Within r2SCAN with HSE06 band edges, carbon substituting for nitrogen in La2GaN3 (space group C2/c) (site 4e at 0 0.99 0.25, in equilibrium with the phases into which the crystal would decompose) is found to have a defect formation energy of the +3 charge state for E_F at the valence band edge of -0.15 eV, a defect formation energy of the +2 charge state for E_F at the valence band edge of 0.90 eV, a defect formation energy of the +1 charge state for E_F at the valence band edge of 1.79 eV, a defect formation energy of the 0 charge state for E_F at the valence band edge of 2.39 eV and a defect formation energy of the -1 charge state for E_F at the valence band edge of 3.43 eV. Within r2SCAN+rVV10 with HSE06 band edges, a lead antisite on the sulfur site in galena (PbS) (space group Fm-3m) (in the growth that favours it most) (remark: further charges may be stable) is found to have a defect formation energy of the +4 charge state for E_F at the valence band edge of 0.90 eV, a defect formation energy of the +3 charge state for E_F at the valence band edge of 1.47 eV, a defect formation energy of the +2 charge state for E_F at the valence band edge of 1.69 eV, a defect formation energy of the +1 charge state for E_F at the valence band edge of 1.91 eV, a defect formation energy of the 0 charge state for E_F at the valence band edge of 2.18 eV and a defect formation energy of the -1 charge state for E_F at the valence band edge of 2.64 eV. Within r2SCAN with HSE06 band edges, a vacancy on the aluminum sublattice in ordered In0.5Al0.5P (space group I-42d) (in the growth that favours it most) is found to have a defect formation energy of the +3 charge state for E_F at the valence band edge of 0.83 eV, a defect formation energy of the +2 charge state for E_F at the valence band edge of 1.46 eV, a defect formation energy of the +1 charge state for E_F at the valence band edge of 1.76 eV, a defect formation energy of the 0 charge state for E_F at the valence band edge of 3.38 eV, a defect formation energy of the -2 charge state for E_F at the valence band edge of 5.86 eV and a defect formation energy of the -3 charge state for E_F at the valence band edge of 7.47 eV. Within r2SCAN+rVV10 with HSE06 band edges, nitrogen substituting for tellurium in BaAgTeF (space group P4/nmm) (in the growth that favours it most) (remark: further charges may be stable) is found to have a defect formation energy of the 0 charge state for E_F at the valence band edge of 4.69 eV and a defect formation energy of the -1 charge state for E_F at the valence band edge of 5.51 eV. Oxygen substituting for nitrogen in Li8N2Se (space group I41md) (in the growth that favours it most) was studied in r2SCAN with HSE06 band edges (remark: further charges may be stable), where its defect formation energy of the -1 charge state for E_F at the valence band edge equals 5.41 eV. Ba vacancy in Ba3W2O9 (space group R-3m) (site 6c at 0 0 0.21, in the growth that favours it most) was studied in r2SCAN with HSE06 band edges (remark: By its imaginary polar vibration the perfect crystal would distort at 0 K, and these numbers are for the undistorted form), where its defect formation energy of the +1 charge state for E_F at the valence band edge equals 2.75 eV and its defect formation energy of the -2 charge state for E_F at the valence band edge equals 5.99 eV. Within r2SCAN+rVV10 with HSE06 band edges, nitrogen substituting for oxygen in Ba2OTe (space group P4/nmm) (in the growth that favours it most) is found to have a defect formation energy of the 0 charge state for E_F at the valence band edge of 1.31 eV and a defect formation energy of the -1 charge state for E_F at the valence band edge of 3.15 eV. Lanthanum substituting for mercury in Cu2HgSnTe2Se2 (space group C2) (in the growth that favours it most) was studied in r2SCAN+rVV10 with HSE06 band edges, where its defect formation energy of the +1 charge state for E_F at the valence band edge equals 1.54 eV and its defect formation energy of the 0 charge state for E_F at the valence band edge equals 1.91 eV. Te on Mo's site in CdMoTeO6 (space group P-421m) (in the growth that favours it most) was studied in r2SCAN+rVV10 with HSE06 band edges, where its defect formation energy of the +2 charge state for E_F at the valence band edge equals -0.98 eV, its defect formation energy of the 0 charge state for E_F at the valence band edge equals 1.21 eV, its defect formation energy of the -1 charge state for E_F at the valence band edge equals 4.28 eV and its defect formation energy of the -2 charge state for E_F at the valence band edge equals 6.48 eV. A native vanadium interstitial in β-V2O5 (in equilibrium with the phases into which the crystal would decompose) was studied in r2SCAN+rVV10 with HSE06 band edges, where its defect formation energy of the +5 charge state for E_F at the valence band edge equals -9.15 eV, its defect formation energy of the +4 charge state for E_F at the valence band edge equals -7.13 eV and its defect formation energy of the +2 charge state for E_F at the valence band edge equals -2.62 eV. A vacancy on the potassium sublattice in KAuSe (space group Cmcm) (in the growth that favours it most) was studied in r2SCAN+rVV10 with HSE06 band edges (remark: further charges may be stable), where its defect formation energy of the 0 charge state for E_F at the valence band edge equals 1.49 eV and its defect formation energy of the -1 charge state for E_F at the valence band edge equals 1.57 eV. A molybdenum antisite on the magnesium site in double perovskite Sr2MgMoO6 (space group I4/m) (in the growth that favours it most) was studied in r2SCAN with HSE06 band edges (remark: further charges may be stable), where its defect formation energy of the +4 charge state for E_F at the valence band edge equals -12.69 eV, its defect formation energy of the +3 charge state for E_F at the valence band edge equals -9.69 eV, its defect formation energy of the +2 charge state for E_F at the valence band edge equals -6.27 eV and its defect formation energy of the +1 charge state for E_F at the valence band edge equals -3.17 eV. Within r2SCAN with HSE06 band edges, an indium antisite on the barium site in BaIn2O4 (space group P21/c) (site 4e at 0.25 0.74 0.31, in the growth that favours it most) (remark: further charges may be stable) is found to have a defect formation energy of the +1 charge state for E_F at the valence band edge of -1.94 eV. Within r2SCAN with HSE06 band edges, S vacancy in Ag3Cu3P2S8 (space group P1) (site 1a at 0.4 0.5 0.78, in the growth that favours it most) (remark: further charges may be stable) is found to have a defect formation energy of the 0 charge state for E_F at the valence band edge of 0.74 eV. Within r2SCAN with HSE06 band edges, fluorine substituting for oxygen in rutile HfO2 (space group P42/mnm) (in the growth that favours it most) is found to have a defect formation energy of the +1 charge state for E_F at the valence band edge of -4.13 eV and a defect formation energy of the -1 charge state for E_F at the valence band edge of 6.37 eV. Within r2SCAN+rVV10 with HSE06 band edges, a molybdenum antisite on the tellurium site in In2MoO4(TeO3)2 (space group P21/c) (site 4e at 0.39 0.23 0.76, in the growth that favours it most) is found to have a defect formation energy of the +2 charge state for E_F at the valence band edge of -2.99 eV, a defect formation energy of the 0 charge state for E_F at the valence band edge of 1.89 eV, a defect formation energy of the -1 charge state for E_F at the valence band edge of 4.85 eV, a defect formation energy of the -3 charge state for E_F at the valence band edge of 12.46 eV and a defect formation energy of the -4 charge state for E_F at the valence band edge of 16.88 eV. Within r2SCAN with HSE06 band edges, the hydrogen interstitial in NiAs-type BaO (in the growth that favours it most) (remark: further charges may be stable) is found to have a defect formation energy of the -1 charge state for E_F at the valence band edge of 4.38 eV. Al vacancy in CuAlGeS4 (space group I-4) (in the growth that favours it most) was studied in r2SCAN with HSE06 band edges, where its defect formation energy of the -1 charge state for E_F at the valence band edge equals 3.77 eV, its defect formation energy of the -2 charge state for E_F at the valence band edge equals 5.32 eV and its defect formation energy of the -3 charge state for E_F at the valence band edge equals 7.07 eV. Within r2SCAN+rVV10 with HSE06 band edges, lithium substituting for calcium in Sr2CaP2 (space group Ibam) (in the growth that favours it most) is found to have a defect formation energy of the +2 charge state for E_F at the valence band edge of 0.93 eV, a defect formation energy of the +1 charge state for E_F at the valence band edge of 0.49 eV and a defect formation energy of the -1 charge state for E_F at the valence band edge of 1.36 eV. A native lithium interstitial in Li4UO5 (space group I4/m) (in the growth that favours it most) was studied in r2SCAN with HSE06 band edges, where its defect formation energy of the +1 charge state for E_F at the valence band edge equals -1.90 eV and its defect formation energy of the 0 charge state for E_F at the valence band edge equals 1.00 eV. Lithium substituting for strontium in Sr2YSbO6 (space group P21/c) (in the growth that favours it most) was studied in r2SCAN with HSE06 band edges, where its defect formation energy of the +1 charge state for E_F at the valence band edge equals 2.24 eV, its defect formation energy of the 0 charge state for E_F at the valence band edge equals 2.33 eV and its defect formation energy of the -1 charge state for E_F at the valence band edge equals 3.41 eV. Manganese substituting for erbium in zircon-type ErPO4 (in the growth that favours it most) was studied in r2SCAN with HSE06 band edges, where its defect formation energy of the -1 charge state for E_F at the valence band edge equals 3.33 eV, its defect formation energy of the -2 charge state for E_F at the valence band edge equals 11.71 eV, its defect formation energy of the -3 charge state for E_F at the valence band edge equals 18.95 eV and its defect formation energy of the -4 charge state for E_F at the valence band edge equals 26.86 eV. Within r2SCAN with HSE06 band edges, interstitial H in Ru2Ge3 (space group Pbcn) (in the growth that favours it most) is found to have a defect formation energy of the +1 charge state for E_F at the valence band edge of 0.99 eV and a defect formation energy of the 0 charge state for E_F at the valence band edge of 1.86 eV. Within r2SCAN with HSE06 band edges, the hydrogen interstitial in beta-Y2Si2O7 (space group C2/m) (in the growth that favours it most) is found to have a defect formation energy of the +1 charge state for E_F at the valence band edge of -2.08 eV and a defect formation energy of the -1 charge state for E_F at the valence band edge of 6.35 eV. Within r2SCAN with HSE06 band edges, a nitrogen antisite on the gallium site in ordered Ga0.75Al0.25N (space group P-43m) (in the growth that favours it most) is found to have a defect formation energy of the +2 charge state for E_F at the valence band edge of 6.28 eV, a defect formation energy of the +1 charge state for E_F at the valence band edge of 7.16 eV, a defect formation energy of the 0 charge state for E_F at the valence band edge of 9.32 eV, a defect formation energy of the -1 charge state for E_F at the valence band edge of 11.60 eV and a defect formation energy of the -2 charge state for E_F at the valence band edge of 15.52 eV. Within r2SCAN+rVV10 with HSE06 band edges, fluorine substituting for sulfur in GeAsS (space group Pnna) (in the growth that favours it most) (remark: further charges may be stable) is found to have a defect formation energy of the +1 charge state for E_F at the valence band edge of 0.08 eV, a defect formation energy of the 0 charge state for E_F at the valence band edge of 1.57 eV and a defect formation energy of the -1 charge state for E_F at the valence band edge of 2.91 eV. Antimony substituting for germanium in ordered HgGe0.5Si0.5As2 (space group I-4) (in the growth that favours it most) was studied in r2SCAN+rVV10 with HSE06 band edges, where its defect formation energy of the +1 charge state for E_F at the valence band edge equals 0.35 eV and its defect formation energy of the 0 charge state for E_F at the valence band edge equals 0.45 eV. Within r2SCAN+rVV10 with HSE06 band edges, a native arsenic interstitial in CaAl2Si2-type BaMg2As2 (in the growth that favours it most) (remark: further charges may be stable) is found to have a defect formation energy of the +3 charge state for E_F at the valence band edge of 0.86 eV, a defect formation energy of the +2 charge state for E_F at the valence band edge of 1.12 eV, a defect formation energy of the +1 charge state for E_F at the valence band edge of 1.53 eV, a defect formation energy of the 0 charge state for E_F at the valence band edge of 2.44 eV, a defect formation energy of the -1 charge state for E_F at the valence band edge of 3.60 eV and a defect formation energy of the -2 charge state for E_F at the valence band edge of 5.32 eV. Within r2SCAN with HSE06 band edges, In on Ba's site in Ba2InNbO6 (space group Fm-3m) (in the growth that favours it most) is found to have a defect formation energy of the 0 charge state for E_F at the valence band edge of 2.06 eV and a defect formation energy of the -1 charge state for E_F at the valence band edge of 4.39 eV. Cerium substituting for tantalum in CsTaB2O6 (space group Pmn21) (in the growth that favours it most) was studied in r2SCAN with HSE06 band edges, where its defect formation energy of the +1 charge state for E_F at the valence band edge equals 1.32 eV, its defect formation energy of the 0 charge state for E_F at the valence band edge equals 2.58 eV, its defect formation energy of the -1 charge state for E_F at the valence band edge equals 3.88 eV and its defect formation energy of the -2 charge state for E_F at the valence band edge equals 8.23 eV. Within r2SCAN with HSE06 band edges, Li on Zn's site in spinel ZnGa2O4 (space group Fd-3m) (in the growth that favours it most) is found to have a defect formation energy of the +1 charge state for E_F at the valence band edge of 2.10 eV, a defect formation energy of the 0 charge state for E_F at the valence band edge of 2.17 eV and a defect formation energy of the -1 charge state for E_F at the valence band edge of 3.09 eV. A vacancy on the iridium sublattice in IrPTe (space group Pbca) (in the growth that favours it most) was studied in r2SCAN with HSE06 band edges (remark: further charges may be stable), where its defect formation energy of the 0 charge state for E_F at the valence band edge equals 3.61 eV, its defect formation energy of the -1 charge state for E_F at the valence band edge equals 4.44 eV, its defect formation energy of the -2 charge state for E_F at the valence band edge equals 5.52 eV and its defect formation energy of the -3 charge state for E_F at the valence band edge equals 6.91 eV.